Simulation summary

Calculations on Ba2InTe4 (space group P2_1/m) with PET-OMat-S (machine-learned potential) yield a volume of the conventional unit cell of 553.1 Å³ and a number of atoms in the cell of 14.
With PBE+U, we obtain for Rb2CaV4O12 (space group I-4) a volume of the conventional unit cell of 717.8 Å³, a number of atoms in the cell of 38 and a volume per atom of 18.89 Å³.
With r2SCAN meta-GGA, we obtain for ScZrIn2 (space group P4/mmm) a volume of the conventional unit cell (Z = 1) of 88.28 Å³.
Calculations on Mn3Co4Ge (space group I4/mmm) with GGA-PBEsol yield a volume of the conventional unit cell (Z = 2) of 179.4 Å³.
With HSE06 hybrid DFT, we obtain for Zr2Co4MgZn (space group Amm2) a volume of the conventional unit cell of 222.4 Å³ and a number of formula units Z of 2.
With GGA-PBEsol, we obtain for WP (space group I4_1md) a volume of the conventional unit cell (Z = 4) of 114.5 Å³.
Calculations on SrTaO2Se (space group P4/mmm) with DFT-LDA yield a volume of the conventional unit cell of 83.27 Å³, a number of atoms in the cell of 5 and a volume per atom of 16.65 Å³.
Calculations on Ni2Cu3Ag (space group Amm2) with MACE-MPA-0 (machine-learned potential) yield a volume of the conventional unit cell of 151.4 Å³, a number of atoms in the cell of 12 and a volume per atom of 12.62 Å³.